In experiments on InTe (I4/mcm), the formation enthalpy is -17.2 kcal/mol, or -0.373 eV/atom (298 K).
Q: What does GGA-PBE give for InTe (Fm-3m)?
A: The formation enthalpy is -0.30 eV per atom.

Task: estimate the r²SCAN+rVV10 result for Bi3 Br2 I2 Sb1 (Cm).
Answer: magnetization M 0.00 μB/atom